Calculated properties

formula; symmetry; system; theory; remark; average nearest-neighbor outward relaxation at the defect site [Å]; maximum displacement of a host atom from its unrelaxed position [Å]
Hf4ZrS9Te; P3m1; neutral S vacancy (site 8 of 9), 45-atom cell; r²SCAN+D3(BJ); -; 0.331; 0.349
Cs₂NbBr₂I₄; I4/mmm, tetragonal; Va_Nb (q = 0) center, supercell size: 36 atoms; r²SCAN; -; 0.427; 0.727
Ba₂Au₃Si; Pmm2, orthorhombic; Si_Au (q = 0) center (next to 3 Au), supercell size: 24 atoms; r²SCAN; -; -0.303; 0.329
CuS₂ (copper disulfide); R3̄m, rhombohedral; Va_Cu (q = 0) center, supercell size: 24 atoms; r²SCAN; -; 0.005; 0.059
CrCo₅As; P4/mmm, tetragonal; As_Co (q = 0) center (12-fold site), supercell size: 28 atoms; GGA-PBEsol; -; 0.033; 0.097
CaAg₄P₂; P4₂/mnm, tetragonal; Ag_Ca (q = 0) center, supercell size: 28 atoms; r²SCAN; -; -0.007; 0.197
Ta3WS6Se2; Imm2; neutral Se-on-S antisite (next to 2 Ta and 1 W), 24-atom cell; r²SCAN+D3(BJ); -; 0.050; 0.061
B2 zirconium cobalt; Pm3̄m, cubic; Va_Co (q = 0) center, supercell size: 32 atoms; r²SCAN; not the ground state; -0.052; 0.052
Ti₂Pt₃Ni₃; Pmmm, orthorhombic; Pt_Ti (q = 0) center, supercell size: 32 atoms; r²SCAN; -; 0.039; 0.082
Y2Pt3PdGe4; P-4m2; neutral Ge vacancy (site 3 of 3), 30-atom cell; r²SCAN; -; -0.203; 0.422